According to DFT-r2SCAN, SrHfV2O8 (space group C2/m) has a principal component of the electric field gradient at the strontium site of -6.84 ×10²¹ V/m², an asymmetry parameter η of the Sr EFG tensor of 0.88, a magnitude of the Sr quadrupole coupling constant of 50.4 MHz, a position of the highest-frequency peak in the strontium NQR spectrum of 7.86 MHz, a principal component of the electric field gradient at the hafnium site of -9.76 ×10²¹ V/m² and an asymmetry parameter η of the Hf EFG tensor of 0.99.
According to r²SCAN+rVV10, RbTl$_{2}$ZnBr$_{5}$ (space group I4/mcm, no. 140) has a principal component of the electric field gradient at the zinc site of -1.18 ×10²¹ V/m², an asymmetry parameter η of the Zn EFG tensor of 0.00, a magnitude of the Zn quadrupole coupling constant of 3.48 MHz and a position of the highest-frequency peak in the zinc NQR spectrum of 1.04 MHz.
According to DFT-r2SCAN, LaAuGe$_{2}$ (space group Cmcm, no. 63) has a principal component of the electric field gradient at the lanthanum site of 2.70 ×10²¹ V/m², an asymmetry parameter η of the La EFG tensor of 0.29, a magnitude of the La quadrupole coupling constant of 13.5 MHz and a position of the highest-frequency peak in the lanthanum NQR spectrum of 2.86 MHz.
According to DFT-r2SCAN, Cs$_{3}$PbZn$_{2}$F$_{9}$ (space group P$\bar{3}$m1, no. 164) has a principal component of the electric field gradient at the lead site of -3.42 ×10²¹ V/m², an asymmetry parameter η of the Pb EFG tensor of 0.00, a principal component of the electric field gradient at the zinc site of 0.37 ×10²¹ V/m², an asymmetry parameter η of the Zn EFG tensor of 0.00, a magnitude of the Zn quadrupole coupling constant of 1.10 MHz and a position of the highest-frequency peak in the zinc NQR spectrum of 0.331 MHz.
At the DFT-r2SCAN level, CaNi2Sb2 (space group P4/nmm) shows a principal component of the electric field gradient at the calcium site of 0.59 ×10²¹ V/m², an asymmetry parameter η of the Ca EFG tensor of 0.00, a magnitude of the Ca quadrupole coupling constant of 0.581 MHz and a position of the highest-frequency peak in the calcium NQR spectrum of 0.125 MHz.
At the DFT-r2SCAN level, La7Rh4Pd (space group Cm) shows a principal component of the electric field gradient at the palladium site of 2.52 ×10²¹ V/m², an asymmetry parameter η of the Pd EFG tensor of 0.89, a magnitude of the Pd quadrupole coupling constant of 40.2 MHz and a position of the highest-frequency peak in the palladium NQR spectrum of 10.8 MHz.
According to DFT-r2SCAN, Sc$_{2}$Nb (space group C2/m, no. 12) has a principal component of the electric field gradient at the niobium site of -5.75 ×10²¹ V/m², an asymmetry parameter η of the Nb EFG tensor of 0.66, a magnitude of the Nb quadrupole coupling constant of 44.5 MHz and a position of the highest-frequency peak in the niobium NQR spectrum of 7.15 MHz.
At the r²SCAN+U+rVV10 level, CsBiVI$_{6}$ (space group P312, no. 149) shows a principal component of the electric field gradient at the iodine site of -30.5 ×10²¹ V/m², an asymmetry parameter η of the I EFG tensor of 0.86, a magnitude of the I quadrupole coupling constant of 507 MHz and a position of the highest-frequency peak in the iodine NQR spectrum of 137 MHz.